{"compound": "Cu2GaAlS4 (copper gallium aluminum sulfide)", "space_group": "I-4, no. 82", "method": "HSE06", "electron effective mass m* [m₀]": 0.23}
{"compound": "MgScInSe3 (magnesium scandium indium selenide)", "space_group": "Cmcm, no. 63", "method": "r2SCAN+rVV10", "electron effective mass m* [m₀]": 0.81}
{"compound": "C14H8Mn2N12W", "space_group": "P-1, no. 2", "method": "r2SCAN+rVV10", "electron effective mass m* [m₀]": 3.30}
{"compound": "MnCr2TaO8 (manganese chromium tantalum oxide)", "space_group": "Cmmm, no. 65", "method": "r2SCAN+U", "electron effective mass m* [m₀]": 2.70}
{"compound": "Zn2AlO2N", "space_group": "Cmc2_1, no. 36", "method": "r2SCAN", "electron effective mass m* [m₀]": 0.28}
{"compound": "NaCeSe4", "space_group": "P4/nbm", "method": "r2SCAN+rVV10", "electron effective mass m* [m₀]": 0.87}
{"compound": "C16H19ClFN", "space_group": "P-1, no. 2", "method": "r2SCAN+rVV10", "electron effective mass m* [m₀]": 5.20}
{"compound": "K2LiAs (potassium lithium arsenide)", "space_group": "R3m, no. 160", "method": "PBEsol", "electron effective mass m* [m₀]": 0.11}
{"compound": "Ba2Bi2O2Te3", "space_group": "C2/m", "method": "r2SCAN-L", "remark": "doubtful", "electron effective mass m* [m₀]": 0.31}
{"compound": "KThF5", "space_group": "C2/c", "method": "r2SCAN", "electron effective mass m* [m₀]": 19.00}
{"compound": "Y4Ge2BrCl3", "space_group": "Cm, no. 8", "method": "r2SCAN+D3(BJ)", "remark": "doubtful: the gap is so narrow that the bands may be inverted", "electron effective mass m* [m₀]": 0.30}
{"compound": "FeCm2SbO7", "space_group": "Imma, no. 74", "method": "r2SCAN+U", "electron effective mass m* [m₀]": 2.40}